DFT results

According to r2SCAN, a tetragonal Sr2HfGeO6(100) slab (P4/mmm, No. 123) (terminated by Sr2O2 over HfGeO4, from the bulk band edges) has a surface EA of 1.4 eV. According to HSE06, the (001) surface of CaLa2MoO6 (P21/c) (ending in 2 O over CaMo, from the bulk band edges) has a surface EA of 1.8 eV. At the HSE06 level, an orthorhombic RbBaTaS4(001) slab (Pnma, No. 62) (terminated by Ba over 2 S, from the bulk band edges) shows a surface EA of 2.0 eV. At the optB88-vdW level, a trigonal CsScMnBr6(11-20) slab (P312, No. 149) (13.6 Å slab) shows a surface EA of 3.9 eV. According to r2SCAN+rVV10, the (0001) surface of rhombohedral Bi2Te3 (R-3m) (ending in Te over Bi, from the bulk band edges) has a surface EA of 4.5 eV. Measurements on Bi2Te3 (R-3m) find a surface electron affinity of 5.2 eV. According to HSE06, a β-Ga2O3(001) slab (terminated by O over Ga, from the bulk band edges) has a surface EA of 5.0 eV. Experiment gives Ga2O3 (C2/m) a surface electron affinity of 4 eV. At the WC level, a tetragonal TaVO5(100) slab (P4/n, No. 85) (10.2 Å slab) (remark: doubtful: the cell's symmetry or starting geometry may have kept it from a lower structure) shows a surface EA of 5.8 eV. According to HSE06, a rhombohedral La2MgVO6(0001) slab (R-3, No. 148) (terminated by half a plane of Mg over LaO3, from the bulk band edges) has a surface EA of 1.2 eV. At the r2SCAN level, a delafossite CuInO2(01-12) slab (terminated by O over CuIn, from the bulk band edges) shows a surface EA of 4.2 eV. At the HSEsol level, O-site Cl (ClO) (next to 2 Mn and 1 Pd) in a sheet of MnPdO4 (1 out of 24) (remark: not the ground state; doubtful) shows an EA of 5.9 eV. According to HSE06, an orthorhombic CuCrSnS4(001) slab (Imma, No. 74) (terminated by Cu over Cr2S4, from the bulk band edges) has a surface EA of 4.7 eV. According to HSE06, a hexagonal CaAuSb(11-20) slab (P6_3mc, No. 186) (9.3 Å slab) has a surface EA of 3.2 eV. According to r2SCAN, a tetragonal Nb2Ir2InSb(110) slab (I-42d, No. 122) (terminated by Nb2Ir2InSb over Nb2Ir2InSb, from the bulk band edges) has a surface EA of 3.9 eV. According to PBEsol, a (001) film of LaBiO4 (about 10 Å thick (on the ordered crystal's own axes), with S for the outermost O) has an EA of 5.6 eV. At the r2SCAN+rVV10 level, an orthorhombic BaSrMnSe3(101) slab (Pnma, No. 62) (terminated by Sr over 2 Se and BaSe, from the bulk band edges) shows a surface EA of 1.6 eV. According to HSE06, a monoclinic Ga4Se3Te3(010) slab (Cm, No. 8) (6.1 Å slab) has a surface EA of 3.8 eV.